monoclinic BiSb (P2/m, No. 10) was studied in r2SCAN+rVV10, where its Bi 6s PDOS at EF (states/eV/Bi atom) equals 0.012, its Bi 6p PDOS at EF (states/eV/Bi atom) equals 0.071, its Sb 5s PDOS at EF (states/eV/Sb atom) equals 0.012 and its Sb 5p PDOS at EF (states/eV/Sb atom) equals 0.057.
CaAu11Al (C2/m) was studied in r²SCAN, where its Ca 3d PDOS at EF (states/eV/Ca atom) equals 0.24, its Au 5d PDOS at EF (states/eV/Au atom) equals 0.081 and its Al 3p PDOS at EF (states/eV/Al atom) equals 0.44.
Within r²SCAN, rhombohedral Cs4OTl2 (R-3m, No. 166) is found to have a Tl 6s PDOS at EF (states/eV/Tl atom) of 0.044, a Tl 6p PDOS at EF (states/eV/Tl atom) of 0.94 and an O 2p PDOS at EF (states/eV/O atom) of 0.027.
Within r²SCAN, tetragonal ScZn4Zr3 (P4/mmm, No. 123) is found to have a Sc 3d PDOS at EF (states/eV/Sc atom) of 0.98, a Zr 4d PDOS at EF (states/eV/Zr atom) of 0.90 and a Zn 3d PDOS at EF (states/eV/Zn atom) of 0.012.
tetragonal Cu2MoPd3 (P4/mmm, No. 123) was studied in r²SCAN, where its Mo 4d PDOS at EF (states/eV/Mo atom) equals 1.26, its Pd 4d PDOS at EF (states/eV/Pd atom) equals 0.40 and its Cu 3d PDOS at EF (states/eV/Cu atom) equals 0.23.
Within r²SCAN, orthorhombic B2HfMn4 (Cmmm, No. 65) is found to have a Hf 5d PDOS at EF (states/eV/Hf atom) of 0.27, a Mn 3d PDOS at EF (states/eV/Mn atom) of 0.50 and a B 2p PDOS at EF (states/eV/B atom) of 0.13.
Ca2PuTiN4 (P2/m) was studied in r²SCAN, where its Ca 3d PDOS at EF (states/eV/Ca atom) equals 0.027, its Pu 6d PDOS at EF (states/eV/Pu atom) equals 0.017, its Pu 5f PDOS at EF (states/eV/Pu atom) equals 0.26, its Ti 3d PDOS at EF (states/eV/Ti atom) equals 0.081 and its N 2p PDOS at EF (states/eV/N atom) equals 0.024.
orthorhombic Rh2Sc7Se2 (Imm2, No. 44) was studied in r²SCAN, where its Sc 3d PDOS at EF (states/eV/Sc atom) equals 0.82, its Rh 4d PDOS at EF (states/eV/Rh atom) equals 0.19 and its Se 4p PDOS at EF (states/eV/Se atom) equals 0.028.
orthorhombic BaMg3 (Cmcm, No. 63) was studied in r²SCAN, where its Ba 5d PDOS at EF (states/eV/Ba atom) equals 1.11.
Within r²SCAN, rhombohedral AgNi2Si4 (R-3m, No. 166) is found to have a Ni 3d PDOS at EF (states/eV/Ni atom) of 0.19, an Ag 4d PDOS at EF (states/eV/Ag atom) of 0.074 and a Si 3p PDOS at EF (states/eV/Si atom) of 0.21.
tetragonal AlRhSi2Sr (I-4m2, No. 119) was studied in r²SCAN, where its Sr 4d PDOS at EF (states/eV/Sr atom) equals 0.26, its Rh 4d PDOS at EF (states/eV/Rh atom) equals 0.45, its Al 3p PDOS at EF (states/eV/Al atom) equals 0.084 and its Si 3p PDOS at EF (states/eV/Si atom) equals 0.21.
Within r²SCAN, orthorhombic Fe2Ir (Cmcm, No. 63) is found to have a Fe 3d PDOS at EF (states/eV/Fe atom) of 0.39 and an Ir 5d PDOS at EF (states/eV/Ir atom) of 0.25.
orthorhombic CrPt3Rh2 (Fddd, No. 70) was studied in r²SCAN, where its Cr 3d PDOS at EF (states/eV/Cr atom) equals 0.99, its Rh 4d PDOS at EF (states/eV/Rh atom) equals 1.34 and its Pt 5d PDOS at EF (states/eV/Pt atom) equals 0.96.
Within r²SCAN, Sc5HfAg4 (P4/mmm) is found to have a Sc 3d PDOS at EF (states/eV/Sc atom) of 0.88, a Hf 5d PDOS at EF (states/eV/Hf atom) of 1.17 and an Ag 4d PDOS at EF (states/eV/Ag atom) of 0.054.
orthorhombic HfRh3Sc2 (Cmmm, No. 65) was studied in r²SCAN, where its Sc 3d PDOS at EF (states/eV/Sc atom) equals 0.51, its Hf 5d PDOS at EF (states/eV/Hf atom) equals 0.61 and its Rh 4d PDOS at EF (states/eV/Rh atom) equals 0.61.
tetragonal MgPd4Zr3 (I4/mmm, No. 139) was studied in r²SCAN, where its Zr 4d PDOS at EF (states/eV/Zr atom) equals 1.25 and its Pd 4d PDOS at EF (states/eV/Pd atom) equals 0.27.
La2RhSi (P21/m) was studied in r²SCAN, where its La 5d PDOS at EF (states/eV/La atom) equals 0.96, its La 4f PDOS at EF (states/eV/La atom) equals 0.085, its Rh 4d PDOS at EF (states/eV/Rh atom) equals 0.33 and its Si 3p PDOS at EF (states/eV/Si atom) equals 0.27.
tetragonal Al2La3O7 (I4/mmm, No. 139) was studied in r²SCAN, where its La 5d PDOS at EF (states/eV/La atom) equals 0.44, its La 4f PDOS at EF (states/eV/La atom) equals 0.22, its Al 3p PDOS at EF (states/eV/Al atom) equals 0.002 and its O 2p PDOS at EF (states/eV/O atom) equals 0.032.
tetragonal Ba2NiPt4Sn3 (P-4m2, No. 115) was studied in r²SCAN, where its Ba 5d PDOS at EF (states/eV/Ba atom) equals 0.47, its Ni 3d PDOS at EF (states/eV/Ni atom) equals 0.80, its Pt 5d PDOS at EF (states/eV/Pt atom) equals 0.29, its Sn 5s PDOS at EF (states/eV/Sn atom) equals 0.040 and its Sn 5p PDOS at EF (states/eV/Sn atom) equals 0.61.
Within r²SCAN, YNi4Pt (Cmmm) is found to have an Y 4d PDOS at EF (states/eV/Y atom) of 0.27, a Ni 3d PDOS at EF (states/eV/Ni atom) of 0.75 and a Pt 5d PDOS at EF (states/eV/Pt atom) of 0.32.
Y4RhInGe4 (C2/m) was studied in r²SCAN, where its Y 4d PDOS at EF (states/eV/Y atom) equals 0.45, its Rh 4d PDOS at EF (states/eV/Rh atom) equals 0.30, its In 5s PDOS at EF (states/eV/In atom) equals 0.020, its In 5p PDOS at EF (states/eV/In atom) equals 0.14, its Ge 4s PDOS at EF (states/eV/Ge atom) equals 0.010 and its Ge 4p PDOS at EF (states/eV/Ge atom) equals 0.12.
Within r²SCAN, tetragonal Mg4Rh3Zn (I4/mmm, No. 139) is found to have a Rh 4d PDOS at EF (states/eV/Rh atom) of 0.27 and a Zn 3d PDOS at EF (states/eV/Zn atom) of 0.004.
Within r²SCAN, orthorhombic Al2La3Si2 (Immm, No. 71) is found to have a La 5d PDOS at EF (states/eV/La atom) of 0.64, a La 4f PDOS at EF (states/eV/La atom) of 0.047, an Al 3p PDOS at EF (states/eV/Al atom) of 0.23 and a Si 3p PDOS at EF (states/eV/Si atom) of 0.086.
Within r²SCAN, monoclinic Al6Ga2Sc (C2/m, No. 12) is found to have a Sc 3d PDOS at EF (states/eV/Sc atom) of 0.90, a Ga 4s PDOS at EF (states/eV/Ga atom) of 0.064, a Ga 4p PDOS at EF (states/eV/Ga atom) of 0.29 and an Al 3p PDOS at EF (states/eV/Al atom) of 0.26.
Within r²SCAN, orthorhombic BaPt5Sn2 (Immm, No. 71) is found to have a Ba 5d PDOS at EF (states/eV/Ba atom) of 0.44, a Pt 5d PDOS at EF (states/eV/Pt atom) of 0.47, a Sn 5s PDOS at EF (states/eV/Sn atom) of 0.051 and a Sn 5p PDOS at EF (states/eV/Sn atom) of 0.50.
tetragonal AlGe3Ni12 (P4/mmm, No. 123) was studied in r²SCAN, where its Ni 3d PDOS at EF (states/eV/Ni atom) equals 0.70, its Al 3p PDOS at EF (states/eV/Al atom) equals 0.049, its Ge 4s PDOS at EF (states/eV/Ge atom) equals 0.009 and its Ge 4p PDOS at EF (states/eV/Ge atom) equals 0.068.
GdPt2Sn (P63/mmc) was studied in r²SCAN, where its Gd 5d PDOS at EF (states/eV/Gd atom) equals 0.50, its Gd 4f PDOS at EF (states/eV/Gd atom) equals 0.029, its Pt 5d PDOS at EF (states/eV/Pt atom) equals 0.19, its Sn 5s PDOS at EF (states/eV/Sn atom) equals 0.035 and its Sn 5p PDOS at EF (states/eV/Sn atom) equals 0.54.
Within r²SCAN, hexagonal Ag4In6Sr (P-6m2, No. 187) is found to have a Sr 4d PDOS at EF (states/eV/Sr atom) of 0.38, an Ag 4d PDOS at EF (states/eV/Ag atom) of 0.053, an In 5s PDOS at EF (states/eV/In atom) of 0.13 and an In 5p PDOS at EF (states/eV/In atom) of 0.38.
tetragonal Cu2InY3 (P4/mmm, No. 123) was studied in r²SCAN, where its Y 4d PDOS at EF (states/eV/Y atom) equals 0.85, its Cu 3d PDOS at EF (states/eV/Cu atom) equals 0.11, its In 5s PDOS at EF (states/eV/In atom) equals 0.026 and its In 5p PDOS at EF (states/eV/In atom) equals 0.34.
Within r²SCAN, tetragonal Co2PdY5 (I4/mcm, No. 140) is found to have an Y 4d PDOS at EF (states/eV/Y atom) of 0.82, a Co 3d PDOS at EF (states/eV/Co atom) of 0.53 and a Pd 4d PDOS at EF (states/eV/Pd atom) of 0.092.
Within r²SCAN, hexagonal Al3HfTi5 (P63/mcm, No. 193) is found to have a Hf 5d PDOS at EF (states/eV/Hf atom) of 0.85, a Ti 3d PDOS at EF (states/eV/Ti atom) of 1.40 and an Al 3p PDOS at EF (states/eV/Al atom) of 0.19.
Yb4Mg4Fe3H22 (P-43m) was studied in r²SCAN, where its Yb 5d PDOS at EF (states/eV/Yb atom) equals 0.009, its Yb 4f PDOS at EF (states/eV/Yb atom) equals 1.29, its Fe 3d PDOS at EF (states/eV/Fe atom) equals 0.027 and its H 1s PDOS at EF (states/eV/H atom) equals 0.001.